| crystal | space group | system | functional | remark | result |
|---|---|---|---|---|---|
| a-Si36.36N18.18O45.45 | - | nickel at the silicon position (NiSi), site-mean value, Fermi energy at the valence band edge, chemical potentials set by face-centered cubic nickel and by elemental silicon | DFT (r2SCAN) | the same calculation in HSE06 failed its lab check in oxides; a learned potential made the glass | formation energy (charge 0) 7.27 eV; formation energy (charge -1) 7.99 eV; formation energy (charge -2) 10.47 eV |
| orthorhombic ZnCaSrP2 | Cmc2_1 | - | DFT (r2SCAN) | - | hole mass (along a) 0.34 m_e; hole mass (along b) 0.86 m_e; hole mass (along c) 0.93 m_e |
| orthorhombic Hf2PbSrO6 | Imm2 | - | DFT (r2SCAN) | - | lowest optical phonon at the zone centre (negative if imaginary) 37.33 cm⁻¹ |
| amorphous 71HfO2-21.9Ta2O5-7.1Y2O3 (mol%) | - | - | r2SCAN with HSE06's shift | a learned potential made the glass | calculated Tauc gap 4.934 eV; refractive index at 633 nm 2.105 |